{"formula": "cubic potassium hexafluorobismuthate (KBiF6)", "sg": "Fm-3m", "case": "temperature: 300", "xc": "self-consistent phonons (a learned potential corrected by PBEsol, on DFT's structure as the potential relaxed it when warm)", "minimum static SCPH frequency in the superlattice at room temperature with a PBEsol-corrected potential [cm^-1]": 3, "static frequency ω of the lowest-lying unit-cell-doubling phonon at room temperature by SCPH on a PBEsol-corrected potential [cm^-1]": 6, "static frequency of the lowest zone-center optical phonon at room temperature (SCPH, PBEsol-corrected potential) [cm^-1]": 3, "anharmonicity measure σ^A at room temperature (SCPH, structure relaxed with a PBEsol-corrected MLIP)": 0.37, "phonon free energy Fph (300 K, SCPH, PBEsol-corrected machine-learning force field) [meV per atom]": -20.5, "vibrational entropy at room temperature (SCPH, PBEsol-corrected ML potential) [J/(mol K)]": 275.2}